{"compound": "Cu1 Ga5 O8", "space_group": "F-43m", "method": "DFT (r2SCAN)", "unit cell volume (Z = 4) [Å³]": 577.7, "volume per atom [Å³]": 10.32}
{"compound": "Al1 Hf4 Ni1", "space_group": "I422", "method": "rMS-RPBEl", "volume of the conventional unit cell (Z = 2) [Å³]": 225.4}
{"compound": "BaGeF", "space_group": "R-3m", "method": "HSE12s", "cell volume V (hexagonal axes, Z = 6) [Å³]": 429.6}
{"compound": "cubic TiP2O7", "space_group": "Pa-3", "method": "DFT (r2SCAN)", "unit cell volume (Z = 4) [Å³]": 539.6, "volume per atom [Å³]": 13.49}
{"compound": "F5 Ge1 Li1", "space_group": "C2/c", "method": "DFT (r2SCAN)", "volume of the unit cell (28 atoms) [Å³]": 341.9}
{"compound": "Cr1 N3 Nb1 W1", "space_group": "P3m1", "method": "DFT (PBEsol)", "remark": "not the ground state; doubtful", "unit cell volume [Å³]": 57.62, "number of atoms in the cell": 6}
{"compound": "Cr1 Mn1 Te2", "space_group": "P-3m1", "method": "DFT (PBE)", "unit cell volume (4 atoms) [Å³]": 90.40, "volume per atom [Å³]": 22.60}
{"compound": "Sc6Sn2O", "space_group": "P-3m1", "method": "BEEF-vdW", "cell volume [Å³]": 180.4, "number of formula units Z": 1, "volume per atom [Å³]": 20.05}
{"compound": "Pt1 Se1 Te1", "space_group": "Pmn21", "method": "SG4", "unit cell volume [Å³]": 135.4, "number of formula units Z": 2}
{"compound": "Ge2 In2 S3", "space_group": "P3m1", "method": "r²SCAN+rVV10", "cell volume V (Z = 2) [Å³]": 331.2}
{"compound": "Co1 H1 S2", "space_group": "P21/m", "method": "r²SCAN+rVV10", "cell volume [Å³]": 115.0, "number of formula units Z": 2, "volume per atom [Å³]": 14.38}
{"compound": "C4 Si3 Ti1", "space_group": "Amm2", "method": "DFT (PBEsol)", "conventional cell volume (Z = 2) [Å³]": 175.6}
{"compound": "C2H12ClNNa2O8P2", "space_group": "P21/m", "method": "r²SCAN+rVV10", "unit cell volume [Å³]": 552.7, "number of formula units Z": 2}
{"compound": "La3YSc4Sb4", "space_group": "I4mm", "method": "r²SCAN+SOC", "unit cell volume [Å³]": 671.6, "number of formula units Z": 2, "volume per atom [Å³]": 27.99}
{"compound": "In3GaNP2As", "space_group": "Pm", "method": "HSE03", "volume of the unit cell [Å³]": 176.1, "number of formula units Z": 1, "volume per atom [Å³]": 22.01}
{"compound": "NaSbF6", "space_group": "Fm-3m", "method": "TPSS", "unit-cell volume [Å³]": 604.6, "number of atoms in the cell": 32}